We ran PBEsol on chromium molybdenum boride (CrMoB2) (space group No. 119) and found that its volume of the conventional unit cell is 147.4 Å³ and its number of formula units Z is 4. We ran PET-OMat-S+D3(BJ) (machine-learned potential) on rubidium lithium tungsten oxide (RbLiWO4) (space group No. 82) and found that its unit cell volume is 264.2 Å³ and its number of formula units Z is 2. When InHBr2 (space group No. 140) is calculated with SG4 (remark: doubtful: it relaxed to a cell whose proportions differ from the given one's by over 8%), the unit-cell volume is 413.0 Å³ and the number of atoms in the cell is 16. When Ti3Ir2Cu2Al (space group Pmm2) is calculated with PET-OMat-S (machine-learned potential), the cell volume is 119.3 Å³ and the number of formula units Z is 1.